Computed values

We ran r2SCAN+rVV10 on ZnLiKCl4 (space group P21/m) and found that its V_zz(K) is -0.95 ×10²¹ V/m², its η of the EFG at K is 0.34, its magnitude of the K quadrupole coupling constant is 1.39 MHz, its frequency of the uppermost K NQR line is 0.706 MHz, its V_zz(Li) is 0.033 ×10²¹ V/m² and its η of the EFG at Li is 0.14.

When CuLa5S8 (space group I-4) is calculated with r²SCAN, the V_zz(Cu) is 3.78 ×10²¹ V/m², the η of the EFG at Cu is 0.00, the magnitude of the Cu quadrupole coupling constant is 20.1 MHz and the frequency of the uppermost Cu NQR line is 10.0 MHz.

When Hf4Ta2Zn3C3 (space group C2/c) is calculated with r²SCAN, the V_zz(Ta) is 4.16 ×10²¹ V/m², the η of the EFG at Ta is 0.20, the magnitude of the Ta quadrupole coupling constant is 319 MHz and the frequency of the uppermost Ta NQR line is 68.1 MHz.

When PdAg2Cl2F2 (space group Cmce) is calculated with r²SCAN, the V_zz(Ag) is -4.22 ×10²¹ V/m², the η of the EFG at Ag is 0.70, the V_zz(Cl) is 10.6 ×10²¹ V/m², the η of the EFG at Cl is 0.94, the magnitude of the Cl quadrupole coupling constant is 20.9 MHz and the frequency of the uppermost Cl NQR line is 11.9 MHz.

When Fe10TiY (space group Pmmm) is calculated with r²SCAN, the V_zz(Y) is 6.72 ×10²¹ V/m², the η of the EFG at Y is 0.08, the V_zz(Ti) is 5.37 ×10²¹ V/m², the η of the EFG at Ti is 0.21, the magnitude of the Ti quadrupole coupling constant is 32.0 MHz and the frequency of the uppermost Ti NQR line is 6.84 MHz.

We ran r²SCAN on Ga3AuNi4 (space group P4/mmm) and found that its V_zz(Ni) is -2.66 ×10²¹ V/m², its η of the EFG at Ni is 0.22, its magnitude of the Ni quadrupole coupling constant is 10.4 MHz and its frequency of the uppermost Ni NQR line is 5.25 MHz.

When Nb2Ta7 (space group P-3m1) is calculated with r²SCAN, the V_zz(Nb) is 0.49 ×10²¹ V/m², the η of the EFG at Nb is 0.00, the magnitude of the Nb quadrupole coupling constant is 3.79 MHz and the frequency of the uppermost Nb NQR line is 0.632 MHz.

When GaInMgF6 (space group P312) is calculated with r²SCAN, the V_zz(F) is 7.74 ×10²¹ V/m² and the η of the EFG at F is 0.52.

We ran r²SCAN on Zn2AgPd9 (space group P4/mmm) and found that its V_zz(Ag) is 0.55 ×10²¹ V/m², its η of the EFG at Ag is 0.00, its V_zz(Zn) is -0.33 ×10²¹ V/m², its η of the EFG at Zn is 0.00, its magnitude of the Zn quadrupole coupling constant is 0.981 MHz and its frequency of the uppermost Zn NQR line is 0.294 MHz.

When Y3BBi (space group Cmmm) is calculated with r2SCAN+rVV10, the V_zz(B) is -0.15 ×10²¹ V/m², the η of the EFG at B is 0.05, the magnitude of the B quadrupole coupling constant is 0.149 MHz, the frequency of the uppermost B NQR line is 0.075 MHz, the V_zz(Bi) is 6.51 ×10²¹ V/m² and the η of the EFG at Bi is 0.20.

When ScPbCsTe3 (space group P21/m) is calculated with r2SCAN+rVV10, the V_zz(Sc) is -0.86 ×10²¹ V/m², the η of the EFG at Sc is 0.58, the magnitude of the Sc quadrupole coupling constant is 4.56 MHz and the frequency of the uppermost Sc NQR line is 0.943 MHz.

When C12H16CoN6O2S2 (space group P-1) is calculated with r2SCAN+rVV10, the V_zz(Co) is -13.9 ×10²¹ V/m², the η of the EFG at Co is 0.63, the magnitude of the Co quadrupole coupling constant is 142 MHz, the frequency of the uppermost Co NQR line is 29.1 MHz, the V_zz(O) is -14.1 ×10²¹ V/m² and the η of the EFG at O is 0.63.